* Ir4Ge3 (P21/m): PET-MAD, harmonic, on a structure that the potential relaxed and DFT didn't ratio of the lowest phonon gap's upper edge to its lower (1 if there is no gap) by a learned potential 1.1, zero-point energy by a learned potential 27.4 meV per atom, vibrational entropy at 298 K by a learned potential 256.2 J/(mol K)